Within r2SCAN, Zn25Fe2Se27 (Imm2) (close pair) (remark: doubtful: the cells may differ in a second way, such as a distortion that only some of them made, so their differences needn't come from the stated change) is found to have an interaction energy of the pair (negative for attraction) of -0.334 eV.